Computed values

Br2FeO2Sc [Pmm2] was studied in r²SCAN+U+rVV10, where its computed band gap equals 2.1 eV.
Mg2Pt3Al [P-3m1] was studied in r²SCAN, where its density of states at the Fermi energy equals 0.37 per eV per atom.